Simulation summary

compound & space group & method & remark & result \\
\hline
Ca2Ni5O8 & No. 71 & PBE+U & - & unit-cell volume (Z = 2) 329.4 Å³ \\
KCuS & No. 63 & hybrid DFT (HSE06) & - & unit-cell volume 263.8 Å³; number of atoms in the cell 12; volume per atom 21.99 Å³ \\
ordered CuPSe0.5S0.5 & No. 9 & DFT (r2SCAN) & - & unit-cell volume (24 atoms) 436.8 Å³; volume per atom 18.20 Å³ \\
CdPbSe2 & No. 166 & DFT (PBE) & - & unit-cell volume (hexagonal axes) 318.5 Å³; number of atoms in the cell 12 \\
BeHg4Te5 & No. 82 & PET-OMat-S (machine-learned potential) & - & unit-cell volume 668.6 Å³; number of atoms in the cell 20 \\
RuCu8 & No. 139 & DFT (r2SCAN) & - & unit-cell volume 212.4 Å³; number of atoms in the cell 18 \\
In2Al2PAs3 & No. 160 & DFT (r2SCAN) & - & unit-cell volume (hexagonal axes) 480.8 Å³; number of formula units Z 3; volume per atom 20.04 Å³ \\
Ti4Co3IrAs4 & No. 215 & DFT (r2SCAN) & - & unit-cell volume 181.5 Å³; number of atoms in the cell 12 \\
Cd3Hg2Se2Te3 & No. 8 & DFT (PBEsol) & doubtful: it relaxed to a cell whose proportions differ from the given one's by over 8% & unit-cell volume 639.3 Å³; number of formula units Z 2 \\
BaGa2SiS6 & No. 1 & DFT (r2SCAN) & - & unit-cell volume (10 atoms) 232.5 Å³ \\
Zr2CN & No. 59 & DFT (PBE) & - & unit-cell volume (8 atoms) 101.4 Å³ \\
ZrMoRu2N2 & P4mm & MACE-MPA-0 (machine-learned potential) & - & unit-cell volume (6 atoms) 78.15 Å³ \\
Li2YAlO4 & No. 121 & hybrid DFT (HSE06) & - & unit-cell volume (Z = 2) 163.4 Å³ \\
CuSi4 & No. 68 & DFT (PBEsol) & - & unit-cell volume (20 atoms) 285.2 Å³ \\
α-Sn & Fd-3m & LAK & - & unit-cell volume 305.1 Å³; number of atoms in the cell 8 \\
calcite-type titanium(III) borate & - & DFT (PBE) & - & unit-cell volume (hexagonal axes, 30 atoms) 287.0 Å³ \\